DFT results

Crystal & Symmetry & Method & Result \\
\hline
rhombohedral MgSnO$_3$ (magnesium metastannate) & R32 & rigid-ion Morse (force field) & volume of the unit cell (hexagonal axes, Z = 6) 340.7 Å³ \\
monoclinic Ge$_6$Se$_5$Te & C2/m & GGA-PBEsol & unit-cell volume (24 atoms) 530.7 Å³ \\